Calculated properties

1. Zn2BeO3 (space group Imm2), holes: HSE06+SOC Seebeck coefficient at 300 K (doping 1e+18 per cm³) 584 μV/K, Seebeck coefficient at 300 K (doping 1e+19 per cm³) 386 μV/K, Seebeck coefficient at 300 K (doping 1e+20 per cm³) 199 μV/K, Seebeck coefficient at 300 K (doping 1e+21 per cm³) 68 μV/K
2. tetragonal Ti2NbGa2 (space group P4/mbm): r²SCAN nearest neighbours (Ga–Ga) 2.48 Å, nearest neighbours (Ti–Ga) 2.58 Å, nearest neighbours (Nb–Ga) 2.77 Å
3. orthorhombic CaMg12Zn5 (space group Immm): r²SCAN width of hyperbolic range 0.00 eV, mean interband ε2 from 800 to 2500 nm 64
4. trigonal Nb4Te7S (space group P3m1): LDA (remark: doubtful: it includes the strain energy of another functional's geometry) energy of formation -0.5 eV/atom
5. orthorhombic LaCoNi4(130) surface (space group Cmmm): r²SCAN surface energy 1.8 J/m2
6. C8H8Br2O (space group P21): r2SCAN+rVV10 mean Bader basin volume (C) 9.6 Å³, mean Bader basin volume (H) 6.1 Å³, mean Bader basin volume (O) 15.3 Å³, mean Bader basin volume (Br) 34.3 Å³
7. monoclinic Ni4GeSi3 (space group Pm): r²SCAN shear modulus 85.1 GPa, Young's modulus 219 GPa, Poisson ratio 0.29, density 6.64 g/cm³, hydrostatic bulk modulus 171 GPa, universal anisotropy index 1.7
8. monoclinic ScMg5Pd6 (space group P2/m): r²SCAN electrons per atom (filled shells, Sc 3d) 1.8, band centre from the Fermi level (filled shells, Sc 3d) -2.80 eV, electrons per atom (filled shells, Pd 4d) 9.6, band centre from the Fermi level (filled shells, Pd 4d) -3.34 eV
9. tetragonal Cu3NbO4 (space group I-42m): HSE06 calculated least direct gap 1.43 eV, calculated band gap with spin-orbit coupling 1.35 eV, calculated least direct gap with spin-orbit coupling 1.41 eV
10. La5RhZn2 (space group Pbam): r²SCAN plasma frequency 2.08 eV, rms Fermi velocity 2.15 ×10⁵ m/s, resistivity times mean free path 26.0 ×10⁻¹⁶ Ω m², lowest plasma frequency 1.65 eV, highest plasma frequency 2.60 eV, resistivity times mean free path along best axis 16.6 ×10⁻¹⁶ Ω m²
11. ScPdP (space group Pnma): r²SCAN calculated band gap 0.0 eV
12. monoclinic CuSnF6 (space group C2/c), at 300 kelvin: r²SCAN frequency below which heat is carried (50%) 54 cm-1, frequency below which heat is carried (90%) 174 cm-1
13. In2Se3 (space group R-3c): r2SCAN+rVV10 mean phonon frequency (In) 107 cm-1, mean phonon frequency (Se) 141 cm-1
14. Y2Pd2Sn (space group Cmmm): r²SCAN mean interband ε2 from 800 to 2500 nm 26
15. La3Mo4O16F (space group P-1), O vacancy, site 2i at 0.45 0.83 0.0, in the growth that favours it most: r2SCAN with HSE06 band edges (remark: further charges may be stable) formation energy with Fermi level in mid gap 0.21 eV
16. Tl3ReClF6 (space group P4/mbm): r²SCAN electrons per atom (filled shells, Tl 6s) 1.9, band centre from the valence band top (filled shells, Tl 6s) -4.00 eV, electrons per atom (filled shells, Tl 6p) 0.4, band centre from the valence band top (filled shells, Tl 6p) -4.41 eV, electrons per atom (filled shells, Re 5d) 4.4, band centre from the valence band top (filled shells, Re 5d) -3.43 eV